## szmikite (MnSO4·H2O)
r2SCAN+U results
average second-order on-site IFC of Mn atoms: 144 N/m
average second-order on-site IFC of H atoms: 251 N/m
average second-order on-site IFC of S atoms: 1234 N/m
average second-order on-site IFC of O atoms: 399 N/m

## BaMnSe2 (P21/c)
r2SCAN+rVV10 results
average second-order on-site IFC of Ba atoms: 69 N/m
average second-order on-site IFC of Mn atoms: 97 N/m
average second-order on-site IFC of Se atoms: 89 N/m

## Au2BaS2 (I41/amd)
r2SCAN+rVV10 results
average second-order on-site IFC of Ba atoms: 63 N/m
average second-order on-site IFC of Au atoms: 121 N/m
average second-order on-site IFC of S atoms: 149 N/m

## chalcopyrite As2SiZn
r²SCAN results
average second-order on-site IFC of Zn atoms: 108 N/m
average second-order on-site IFC of Si atoms: 211 N/m
average second-order on-site IFC of As atoms: 184 N/m

## GeNaNbO5 (P21/c)
r²SCAN results
average second-order on-site IFC of Na atoms: 43 N/m
average second-order on-site IFC of Ge atoms: 575 N/m
average second-order on-site IFC of Nb atoms: 523 N/m
average second-order on-site IFC of O atoms: 253 N/m

## Cs2S3Sn (C2/m)
r2SCAN+rVV10 results
average second-order on-site IFC of Cs atoms: 26 N/m
average second-order on-site IFC of Sn atoms: 246 N/m
average second-order on-site IFC of S atoms: 101 N/m

## In6S2Se3 (R-3m)
r2SCAN+rVV10 results
average second-order on-site IFC of In atoms: 58 N/m
average second-order on-site IFC of Se atoms: 75 N/m
average second-order on-site IFC of S atoms: 53 N/m

## CaS6Sr5 (C2/m)
r2SCAN+rVV10 results
average second-order on-site IFC of Sr atoms: 91 N/m
average second-order on-site IFC of Ca atoms: 72 N/m
average second-order on-site IFC of S atoms: 84 N/m

## AgCuHgSiSe4 (I-4)
r²SCAN results
average second-order on-site IFC of Ag atoms: 52 N/m
average second-order on-site IFC of Cu atoms: 62 N/m
average second-order on-site IFC of Hg atoms: 54 N/m
average second-order on-site IFC of Si atoms: 211 N/m
average second-order on-site IFC of Se atoms: 130 N/m

## BaOSeZn (P3m1)
r²SCAN results
average second-order on-site IFC of Ba atoms: 100 N/m
average second-order on-site IFC of Zn atoms: 114 N/m
average second-order on-site IFC of O atoms: 135 N/m
average second-order on-site IFC of Se atoms: 89 N/m

## As2CuMg2O8 (P-1)
r²SCAN results
average second-order on-site IFC of Cu atoms: 222 N/m
average second-order on-site IFC of Mg atoms: 169 N/m
average second-order on-site IFC of As atoms: 796 N/m
average second-order on-site IFC of O atoms: 282 N/m

## C10H22MgO2 (C2/c)
r2SCAN+rVV10 results
average second-order on-site IFC of Mg atoms: 163 N/m
average second-order on-site IFC of H atoms: 218 N/m
average second-order on-site IFC of C atoms: 745 N/m
average second-order on-site IFC of O atoms: 445 N/m